First-principles data

GaIn₂As₃ (I-4m2)
functional: r²SCAN+rVV10
size of the Ga NMR quadrupolar coupling C_Q: 7.61 MHz
Ga NQR frequency ν_NQR (highest line): 3.80 MHz

RuCoFeV (Pmmm)
functional: DFT (r2SCAN)
size of the Ru NMR quadrupolar coupling C_Q: 59.0 MHz
Ru NQR frequency ν_NQR (highest line): 15.8 MHz

WNiRb₂S₄ (Fddd)
functional: r²SCAN+rVV10
size of the Ni NMR quadrupolar coupling C_Q: 11.2 MHz
Ni NQR frequency ν_NQR (highest line): 5.61 MHz
tungsten electric field gradient (V_zz): -31.2 ×10²¹ V/m²
asymmetry parameter of the electric field gradient at W: 0.13
sulfur electric field gradient (V_zz): -3.01 ×10²¹ V/m²
asymmetry parameter of the electric field gradient at S: 0.52

Mn₄ScSi₂ (P4₂/mnm)
functional: DFT (r2SCAN)
size of the Mn NMR quadrupolar coupling C_Q: 21.9 MHz
Mn NQR frequency ν_NQR (highest line): 6.17 MHz
silicon electric field gradient (V_zz): 2.50 ×10²¹ V/m²
asymmetry parameter of the electric field gradient at Si: 0.40

Ba₃Na₃As₂P (P-62m)
functional: r²SCAN+rVV10
size of the Ba NMR quadrupolar coupling C_Q: 59.8 MHz
Ba NQR frequency ν_NQR (highest line): 29.9 MHz
arsenic electric field gradient (V_zz): -4.06 ×10²¹ V/m²
asymmetry parameter of the electric field gradient at As: 0.00
size of the As NMR quadrupolar coupling C_Q: 30.5 MHz
As NQR frequency ν_NQR (highest line): 15.2 MHz

YbNi2B2C (I4/mmm)
functional: DFT (r2SCAN)
size of the B NMR quadrupolar coupling C_Q: 1.31 MHz
B NQR frequency ν_NQR (highest line): 0.654 MHz
carbon electric field gradient (V_zz): -1.75 ×10²¹ V/m²
asymmetry parameter of the electric field gradient at C: 0.00

Y2Rh4Zn2B (I4/mmm)
functional: DFT (r2SCAN)
size of the Zn NMR quadrupolar coupling C_Q: 0.798 MHz
Zn NQR frequency ν_NQR (highest line): 0.239 MHz
boron electric field gradient (V_zz): 1.58 ×10²¹ V/m²
asymmetry parameter of the electric field gradient at B: 0.00
size of the B NMR quadrupolar coupling C_Q: 1.55 MHz
B NQR frequency ν_NQR (highest line): 0.777 MHz

Zn₄RuLa (Cmmm)
functional: DFT (r2SCAN)
size of the Ru NMR quadrupolar coupling C_Q: 203 MHz
Ru NQR frequency ν_NQR (highest line): 58.6 MHz

TlAuAg₂Mg₂Sc₂ (P-4m2)
functional: DFT (r2SCAN)
size of the Mg NMR quadrupolar coupling C_Q: 1.51 MHz
Mg NQR frequency ν_NQR (highest line): 0.453 MHz
asymmetry parameter of the electric field gradient at Tl: 0.00

InPd₈Mn₂ (C2/m)
functional: DFT (r2SCAN)
size of the In NMR quadrupolar coupling C_Q: 60.2 MHz
In NQR frequency ν_NQR (highest line): 9.72 MHz

RuGa₂BiO₈ (Cmmm)
functional: DFT (r2SCAN)
size of the Ga NMR quadrupolar coupling C_Q: 14.8 MHz
Ga NQR frequency ν_NQR (highest line): 7.43 MHz
ruthenium electric field gradient (V_zz): -19.2 ×10²¹ V/m²
asymmetry parameter of the electric field gradient at Ru: 0.63
size of the Ru NMR quadrupolar coupling C_Q: 214 MHz
Ru NQR frequency ν_NQR (highest line): 60.1 MHz

MnNaCsCl₆ (P312)
functional: r²SCAN+U+rVV10
size of the Na NMR quadrupolar coupling C_Q: 1.30 MHz
Na NQR frequency ν_NQR (highest line): 0.649 MHz
manganese electric field gradient (V_zz): -0.092 ×10²¹ V/m²
asymmetry parameter of the electric field gradient at Mn: 0.00
size of the Mn NMR quadrupolar coupling C_Q: 0.734 MHz
Mn NQR frequency ν_NQR (highest line): 0.220 MHz

SbBO₃ (C2/c)
functional: r²SCAN+rVV10
size of the B NMR quadrupolar coupling C_Q: 2.66 MHz
B NQR frequency ν_NQR (highest line): 1.34 MHz

PdMg₂Ca (Cmcm)
functional: DFT (r2SCAN)
size of the Mg NMR quadrupolar coupling C_Q: 4.11 MHz
Mg NQR frequency ν_NQR (highest line): 1.09 MHz
palladium electric field gradient (V_zz): -3.00 ×10²¹ V/m²
asymmetry parameter of the electric field gradient at Pd: 0.76
size of the Pd NMR quadrupolar coupling C_Q: 47.9 MHz
Pd NQR frequency ν_NQR (highest line): 13.2 MHz

AlGa₂Ca (Cmcm)
functional: DFT (r2SCAN)
size of the Ga NMR quadrupolar coupling C_Q: 12.6 MHz
Ga NQR frequency ν_NQR (highest line): 6.64 MHz
aluminum electric field gradient (V_zz): 0.44 ×10²¹ V/m²
asymmetry parameter of the electric field gradient at Al: 0.88
size of the Al NMR quadrupolar coupling C_Q: 1.56 MHz
Al NQR frequency ν_NQR (highest line): 0.420 MHz

AuK₂Rb₃Sb₂ (R-3m)
functional: r²SCAN+rVV10
size of the Sb NMR quadrupolar coupling C_Q: 171 MHz
Sb NQR frequency ν_NQR (highest line): 51.2 MHz

NaPbInCl6 (P-31c)
functional: r²SCAN+rVV10
size of the Cl NMR quadrupolar coupling C_Q: 24.5 MHz
Cl NQR frequency ν_NQR (highest line): 12.8 MHz

TiZrAsP (P6₃mc)
functional: DFT (r2SCAN)
size of the Ti NMR quadrupolar coupling C_Q: 10.5 MHz
Ti NQR frequency ν_NQR (highest line): 2.25 MHz
arsenic electric field gradient (V_zz): -1.22 ×10²¹ V/m²
asymmetry parameter of the electric field gradient at As: 0.00
size of the As NMR quadrupolar coupling C_Q: 9.21 MHz
As NQR frequency ν_NQR (highest line): 4.60 MHz

Ag₃KO₂ (Ibam)
functional: DFT (r2SCAN)
size of the O NMR quadrupolar coupling C_Q: 3.66 MHz
O NQR frequency ν_NQR (highest line): 1.01 MHz

NpLi₂Cs₂Te₄ (C2/m)
functional: r²SCAN+rVV10
size of the Li NMR quadrupolar coupling C_Q: 0.031 MHz
Li NQR frequency ν_NQR (highest line): 0.016 MHz

Bi2V3S6 (P63/mcm)
functional: DFT (r2SCAN)
size of the V NMR quadrupolar coupling C_Q: 5.70 MHz
V NQR frequency ν_NQR (highest line): 1.18 MHz

Sc₂H₃P₃O₉ (P6₃/m)
functional: DFT (r2SCAN)
size of the H NMR quadrupolar coupling C_Q: 0.122 MHz
H NQR frequency ν_NQR (highest line): 0.091 MHz
phosphorus electric field gradient (V_zz): -2.29 ×10²¹ V/m²
asymmetry parameter of the electric field gradient at P: 0.50

ZnCu₂Ba (R-3m)
functional: DFT (r2SCAN)
size of the Cu NMR quadrupolar coupling C_Q: 36.5 MHz
Cu NQR frequency ν_NQR (highest line): 18.3 MHz
zinc electric field gradient (V_zz): 8.65 ×10²¹ V/m²
asymmetry parameter of the electric field gradient at Zn: 0.00
size of the Zn NMR quadrupolar coupling C_Q: 25.5 MHz
Zn NQR frequency ν_NQR (highest line): 7.65 MHz

Mn3ZnGa2 (P4/mmm)
functional: DFT (r2SCAN)
size of the Ga NMR quadrupolar coupling C_Q: 12.1 MHz
Ga NQR frequency ν_NQR (highest line): 6.07 MHz